Simulation summary

hexagonal Al1 Rh1 Zr1 (P-62m) by r2SCAN meta-GGA -> imaginary dielectric function ε_2 (interband only) at 0.5 eV 76, imaginary dielectric function ε_2 (interband only) at 0.75 eV 30, imaginary dielectric function ε_2 (interband only) at 1 eV 26, imaginary dielectric function ε_2 (interband only) at 1.25 eV 17, imaginary dielectric function ε_2 (interband only) at 1.5 eV 21, imaginary dielectric function ε_2 (interband only) at 2 eV 27
P63/mmc Hf2S(0001) on Fd-3m Bi2Ir2O7(111) by r2SCAN+rVV10 -> interfacial work of separation 4.70 J/m2, shortest nearest-neighbour distance across the interface 2.08 Å, ΔΦ (Hf2S relative to Bi2Ir2O7) 0.37 eV